Calculated properties

Calculations on Cu(001) bonded to Nb2O5(111) with r2SCAN+rVV10 yield an interface spacing of 1.61 Å.
Calculations on Fe2Rh5Zn in I4/mmm with r²SCAN yield a B0 of 218 GPa.
With r2SCAN+rVV10, we obtain for Ca2SbAs2 in P4/mbm a wavelength at the reflectance minimum of 630 nm and a reflectance at the dip of 42 %.
With r2SCAN+rVV10, we obtain for HfTiSe2Te2 in P3m1 a lowest optical phonon frequency at Γ (imaginary shown as negative) of 22.10 cm-1.
Calculations on the H interstitial in Ca2BiVO6 in Cmc21 with r2SCAN with HSE06 band edges (remark: further charges may be stable) yield a (+/−) charge transition level above the VBM of 2.89 eV and a (+/−) charge transition level below the CBM of 1.32 eV.
Calculations on BaFeAtO6 in P312 with r2SCAN+U yield an electron effective mass of 0.86 m₀.
Calculations on beta-arsenic(III) telluride in R-3m (biaxial ε∥ = -1.6%, (0001) plane) with r2SCAN+D3(BJ) yield a lattice strain perpendicular to the (0001) planes of 1.875 %.
Calculations on VH2P3O10 in P21/c with r2SCAN+U yield a 46 component of the elastic stiffness tensor in Voigt notation of -5.8 GPa.
With r2SCAN+rVV10, we obtain for Rb3Ca2Br6F in I4/mmm a distance to the convex hull of 54 meV atom⁻¹, a cohesive energy (E_coh) of 3.76 eV atom⁻¹ and a calculated density of 3.35 g/cc.
With r2SCAN+U, we obtain for Ba4Co6F19 in C2 a 46 component of the elastic stiffness tensor in Voigt notation of -0.5 GPa.
With r²SCAN, we obtain for Mn3FeNiSi5 in P212121 a maximum local magnetic moment of 2.10 Bohr magnetons, a μ0M of 0.00 T, an absolute spin polarisation at the Fermi level of 0.00 % and an energy of the lowest non-ferromagnetic order relative to the ferromagnetic state of -10 meV per magnetic atom.
Calculations on K5TlMo4O16 in P2/m with r²SCAN yield a shortest Mo–O distance of 1.72 Å, a shortest Tl–O distance of 2.22 Å and a shortest K–O distance of 2.57 Å.
Calculations on a neutral O vacancy (site 1 of 3) in BaSrAl4O8 in Imm2 (28-atom simulation cell, with respect to the elemental phases) with TM (remark: doubtful: it includes the strain energy of another functional's geometry) yield an E_form of 6.19 eV.
Calculations on ZrTa2CN2 in I4mm with HSE06 yield a DOS within ~0.2 eV of EF of 0.250 states/eV per atom.
Calculations on ximengite (bismuth(III) phosphate) with r²SCAN yield a particle elongation (Gibbs–Wulff construction) of 1.16, a flatness of the equilibrium crystal shape of 1, an area fraction of the dominant facet family in the Wulff shape of 51 %, a weighted surface energy of the Wulff shape of 0.59 J/m², an energy of formation for a particle 5 nanometres in size of -2.005 eV atom⁻¹ and a sphericity Ψ of the equilibrium particle shape of 0.915.
Calculations on Cs2Rb3CuSb2 in R-3m with r2SCAN+rVV10 yield a distance to the convex hull of 11 meV atom⁻¹, a cohesive energy (E_coh) of 2.21 eV atom⁻¹, a calculated density of 4.28 g/cc and a formation energy per atom including spin-orbit coupling of -0.492 eV atom⁻¹.
With r2SCAN+rVV10, we obtain for Li2TlSbBr6 in R-3 an atomic volume of 31.9 Å³/atom.
Calculations on O vacancy (V_O) diffusion in rutile stannic oxide (2+ charge state) with HSE06 (remark: not checked against measurements) yield a 1NN hop barrier (d = 2.61 Å) of 0.90 eV.
Calculations on TiVS2 in Pmma with r²SCAN yield a Ti-3d N(EF) per eV per Ti atom of 1.01, a V-3d N(EF) per eV per V atom of 0.24 and a S-3p N(EF) per eV per S atom of 0.057.
Calculations on TiTaN in P3m1 with r²SCAN yield a density of states at the Fermi energy of 0.26 per eV per atom.
Calculations on CuRuF7(101) surface in Imma (outermost layer 2 F, subsurface 2 F and 2 F, from the bulk band edges) with r²SCAN yield a valence band maximum below the vacuum level of 8.72 eV.
With HSE06, we obtain for Rb2MnSnO4 in I-4 a calculated min. direct gap of 2.29 eV and a calculated SOC-corrected band gap of 2.29 eV.
Calculations on a randomly substituted solid solution of SiS1.778Se0.222 in Ibam with HSE06 yield a calculated bandgap of 3.61 eV.
Calculations on Ca2ScHfSb4 in P2/m with r2SCAN+rVV10 yield a shortest Hf–Sb distance of 2.91 Å, a shortest Sc–Sb distance of 2.94 Å and a shortest Ca–Sb distance of 3.14 Å.